MnSrBaTe3 in #62 / r2SCAN+rVV10 / average Ba Bader charge: 1.41 e / average Sr Bader charge: 1.50 e / average Mn Bader charge: 0.90 e / average Te Bader charge: -1.27 e
RuTaP in #62 / HSE06+SOC / intrinsic thermopower at room temperature with a scattering rate proportional to the density of states: -7 μV/K / intrinsic thermopower at 600 K with a scattering rate proportional to the density of states: -11 μV/K / intrinsic thermopower at 900 K with a scattering rate proportional to the density of states: -13 μV/K
Au2NiMg4 in #166 / DFT (r2SCAN) / unscreened Drude plasma frequency ħω_p: 5.20 eV / minimum principal-axis bare plasma energy ħω_p,min: 4.36 eV / first (lowest) plasmon energy: 9.31 eV / plasmonic quality factor −ε_1/ε_2 at 633 nm: 0.80 / solar absorptance of an opaque sample: 31 % / luminous transmittance of a 10 nm thick film: 26 %
Mg2MnN2 in C2/m / DFT (r2SCAN) / average on-site force constant of Mg: 151 N/m / average on-site force constant of Mn: 216 N/m / average on-site force constant of N: 221 N/m